{"formula": "LiGdMnO3", "sg": "Cmcm", "xc": "r2SCAN+U", "nearest neighbours (Li–O) [Å]": 1.96, "nearest neighbours (Gd–O) [Å]": 2.26, "nearest neighbours (Mn–O) [Å]": 2.33}